Sc4CP2 in Pbam by r²SCAN -> volume of the conventional unit cell (Z = 2) 250.9 Å³
CInNSi in P3m1 by PBEsol -> volume of the conventional unit cell (Z = 1) 50.18 Å³, volume per atom 12.55 Å³
Y2Se3 in Ia-3 by HSE06 -> volume of the conventional unit cell (Z = 16) 2321 Å³
Bi$_4$IO$_4$P in C2/m by MACE-MPA-0 (machine-learned potential) -> volume of the conventional unit cell (20 atoms) 428.7 Å³
Pd$_3$PtRu$_2$Si$_3$ in Amm2 by PBEsol -> volume of the conventional unit cell 250.5 Å³, number of formula units Z 2
NiPtSi$_2$Zr$_2$ in R3m by PET-OMat-S (machine-learned potential) -> volume of the conventional unit cell (hexagonal axes) 319.4 Å³, number of atoms in the cell 18
AlBr$_4$K in Pnna by r²SCAN -> volume of the conventional unit cell (Z = 4) 823.9 Å³
Ba3SrCr4(PO4)8 in C2/m by r²SCAN+U -> volume of the conventional unit cell (96 atoms) 1252 Å³